Calculated properties

NbVN2 in Pmm2, superlattice with 2/2 periodicity by DFT (r2SCAN) -> density of states within about 0.4 eV of the Fermi energy 0.185 states/eV per atom
TaSn3S8 in P-3m1 by DFT-LDA -> density of states within about 0.4 eV of the Fermi energy 0.196 states/eV per atom
Hf3ZrP4 in P3m1, neutral Hf-on-Zr antisite, 32-atom cell by vdW-DF-cx -> density of states within about 0.4 eV of the Fermi energy 0.274 states/eV per atom
Ti2SnPtS8 in P2/m, (001) plane strained biaxially by -1% by rev-vdW-DF2 -> density of states within about 0.4 eV of the Fermi energy 0.264 states/eV per atom, strain-induced change in total energy 1.853 meV per atom, mean in-plane normal stress in the tension-positive convention -1.393 GPa
WC-type ZrTe by rMS-RPBEl -> density of states within about 0.4 eV of the Fermi energy 0.248 states/eV per atom
MgCdRh8Zn4Ge2 in I4/mmm by hybrid DFT (HSE06) -> density of states within about 0.4 eV of the Fermi energy 0.255 states/eV per atom
MoP2 in Cmc21, substitutional As on the Mo site, 25% As substitution by revTPSS -> density of states within about 0.4 eV of the Fermi energy 0.276 states/eV per atom
Sr2Cu3Ga4Ge in P-4m2, substitutional Si on the Ga site (site 1 of 3), 12.5% Si substitution by DFT (PBEsol) -> density of states within about 0.4 eV of the Fermi energy 0.391 states/eV per atom